First-principles data

Q: What does r2SCAN meta-GGA give for TbPdGe [Imm2, no. 44]?
A: The Tb 5d PDOS at E_F (states/eV/Tb atom) is 0.42, the Pd 4d PDOS at E_F (states/eV/Pd atom) is 0.21, the Ge 4s PDOS at E_F (states/eV/Ge atom) is 0.015 and the Ge 4p PDOS at E_F (states/eV/Ge atom) is 0.40.

Task: estimate the r²SCAN with HSE06 band edges result for the WSi2/Si(100) metal-semiconductor junction, with segregated Sb (remark: this method failed a lab check: a barrier's change on adding atoms).
Answer: n-type Schottky barrier height 0.421 eV and p-type Schottky barrier height 0.698 eV

Task: estimate the r2SCAN meta-GGA result for Cs2AgPaTe4 [Fddd, no. 70].
Answer: volume 47.1 Å³ per atom

Q: What does r²SCAN shifted to the HSE06 gap give for CaPbLa2O6 [R3, no. 146]?
A: The n(0) is 2.04, the high-frequency dielectric constant ε_∞ is 4.18, the index of refraction at 589 nm is 2.10, the Δn(λ → ∞) is 0.062, the birefringence at 589 nm is 0.067 and the Abbe number is 25.